As1 Ni1 Zr1 [#63], +1.6% biaxial strain in the (001) plane, other dimensions held | r2SCAN+D3(BJ) | density of states within about 0.2 eV of the Fermi level 0.781 states/eV per atom | energy relative to the unstrained cell 8.570 meV/atom | mean in-plane stress, positive in tension 5.070 GPa
Al1 Bi3 Cd3 Ga2 Te3 [#8], Cm order with 67% unlike pairs | PET-MAD-S 1.6 (machine-learned potential) | volume 33.7 Å³ per atom
Ba2CmF8 [#12] | r²SCAN | hole mass (along b) 7.0 m_e | hole mass (at 29° from [101]) 8.5 m_e | hole mass (at 25° from [10−1]) 13 m_e
Mg3 Te4 Zn1 [#215] | r2SCAN+rVV10 and r2SCAN | hole Frohlich coupling 1.06 | hole polaron binding 34 meV | hole polaron mass 1.1 m_e | mean longitudinal polar phonon 32 meV
C10H21NO3 [P21] | r2SCAN+rVV10 | electron mass (along b) 1.6 m_e | electron mass (at 9° from [101]) 1.9 m_e | electron mass (at 10° from [10−1]) 4.0 m_e
Ni1 Pt6 Sc1 [#123] | r²SCAN | elastic constant (C11) 316 GPa | elastic constant (C12) 186 GPa | elastic constant (C13) 177 GPa | elastic constant (C33) 322 GPa | elastic constant (C44) 106 GPa | elastic constant (C66) 121 GPa
H5 Ir1 Na2 [#62] | r2SCAN shifted to the HSE06 gap + SOC | refractive index at 589 nm (along a) 2.08 | refractive index at 589 nm (along b) 2.09 | refractive index at 589 nm (along c) 2.03
CdRhNiHg [F-43m], on the lattice of CdRhNiIn | rMS-RPBEl | density of states within about 0.2 eV of the Fermi level 0.369 states/eV per atom | mean Fermi velocity 5.088 10⁵ m/s | largest spin moment on one atom 0.000 μB
Au2 O3 Rb8 [#12] | r2SCAN+rVV10 | electrons per atom (filled shells, Rb 4p) 6.0 | band centre from the valence band top (filled shells, Rb 4p) -11.03 eV | electrons per atom (filled shells, Au 5d) 10 | band centre from the valence band top (filled shells, Au 5d) -3.16 eV | electrons per atom (filled shells, O 2p) 5.4 | band centre from the valence band top (filled shells, O 2p) -0.27 eV
Na2NpSnS4 [P2/m] | r²SCAN | largest spin moment within a sphere 3.00 μB
Ge4 S1 Se7 [#156] | SOGGA11 | density of states within about 0.4 eV of the Fermi level 0.328 states/eV per atom
Cs1 I6 Sr1 V1 [#5] | r2SCAN+U+rVV10 | volume 48.4 Å³ per atom
Ag1 C2 Ni1 O6 [#15] | r2SCAN+U | mean Bader charge (Ag) 1.10 e | mean Bader charge (Ni) 1.44 e | mean Bader charge (C) 2.38 e | mean Bader charge (O) -1.22 e
Ba3 Ni1 O4 [#167], +2.4% uniaxial strain along [11-20] | rigid-ion Morse (force field) | lowest optical phonon at the zone centre (negative if imaginary) 40.74 cm⁻¹
Se1 Te1 [#1] | r2SCAN+rVV10 | electron effective mass 0.15 electron masses
Cd2InSbO6 [R3] | optPBE-vdW | elastic constant C13 89.39 GPa | elastic constant C33 167.6 GPa | elastic constant C44 56.91 GPa | Poisson's ratio (Hill average) 0.311 | longitudinal speed of sound in a polycrystal 5.557 km/s | transverse speed of sound in a polycrystal 2.912 km/s
La4Pd12Cu [Im-3m] | r²SCAN | field gradient Vzz (La) -1.92 ×10²¹ V/m² | field gradient's asymmetry (La) 0.00 | quadrupole coupling size (La) 9.56 MHz | highest NQR line (La) 2.05 MHz | field gradient Vzz (Cu) 0.00 ×10²¹ V/m²
CsCr5Se8 [C2/m], at 600 K | r²SCAN | lattice thermal conductivity within one 100 nm grain (a) 1.0 W/(m K) | lattice thermal conductivity within one 100 nm grain (b) 2.5 W/(m K) | lattice thermal conductivity within one 100 nm grain (c) 0.79 W/(m K)
Cs5BiMo4O16 [C2/c], F on O's site, site 8f at 0.2 0.44 0.49 | r2SCAN with HSE06 band edges | unpaired electrons (charge +1) 0.00 | unpaired electrons (charge 0) 1 | unpaired electrons (charge -1) 0.00
As1 Ba1 Mg1 P1 Sr1 [#36], at 600 K | r2SCAN+rVV10 | frequency below which heat is carried in 100 nm grains (50%) 49 cm-1 | frequency below which heat is carried in 100 nm grains (90%) 168 cm-1
delta-gallium(II) selenide, at 300 K | r2SCAN+rVV10 | frequency below which heat is carried (50%) 53 cm-1 | frequency below which heat is carried (90%) 102 cm-1
Be1 Ca1 Si1 [#187] | r2SCAN+rVV10 | magnetic moment 0.00 μB per atom
double perovskite La2MgZrO6, at 300 K | r²SCAN | lattice thermal conductivity within one 100 nm grain (a) 2.6 W/(m K) | lattice thermal conductivity within one 100 nm grain (b) 2.2 W/(m K) | lattice thermal conductivity within one 100 nm grain (c) 2.6 W/(m K)
Ta3Be2 [P4/mbm] | r²SCAN | formation energy -0.20 eV per atom